CuLaBaSeS<sub>2</sub> (Cmcm); r²SCAN + spin-orbit coupling; VB split-off energy: 0.054 eV; VB spin splitting: 0.00 meV; linear spin-splitting coefficient for holes: 0.00 eV Å; conduction-band spin splitting: 0.00 meV; CB spin-splitting coefficient α: 0.00 eV Å
Ru2TiSi (Fm-3m); r²SCAN + spin-orbit coupling; VB split-off energy: 0.082 eV; VB spin splitting: 0.00 meV; linear spin-splitting coefficient for holes: 0.00 eV Å; conduction-band spin splitting: 0.00 meV; CB spin-splitting coefficient α: 0.00 eV Å
Ba3Lu2Zn5O11 (F-43m); r²SCAN + spin-orbit coupling; VB split-off energy: 0.11 eV; VB spin splitting: 0.00 meV; conduction-band spin splitting: 0.00 meV
cubic BAs (F-43m); r²SCAN + spin-orbit coupling; VB split-off energy: 0.21 eV; VB spin splitting: 0.00 meV; conduction-band spin splitting: 0.00 meV